| crystal | space group | case | functional | B0 [GPa] |
|---|---|---|---|---|
| Ir4Co | I4/m | - | r2SCAN meta-GGA | 332 |
| Ru2MoAl3 | P4/mmm | at the lattice parameters of Ti3MoRu2 | DFT (PBEsol) | 162 |
| IrSc4Te | Pnma | - | r2SCAN+rVV10 | 81 |
| Zn2SiF8 | C2/m | - | DFT (PBEsol) | 76 |
| FeBi3O7 | P21 | - | r2SCAN+U | 102 |
| RhNbTa4 | Cmmm | - | r2SCAN meta-GGA | 220 |
| Zn2IrSc3 | Cmmm | - | r2SCAN meta-GGA | 105 |
| Al4Ta2Y | I4/mmm | - | r2SCAN meta-GGA | 129 |
| LiMoOsIn | F-43m | - | PET-MAD-S 1.6 (machine-learned potential) | 167 |
| uranium borocarbide | Cmcm | - | r2SCAN meta-GGA | 187 |
| Mo3MnB3 | Cmcm | - | r2SCAN meta-GGA | 284 |
| BaCu5ZnP2 | P4/mmm | - | r2SCAN meta-GGA | 85 |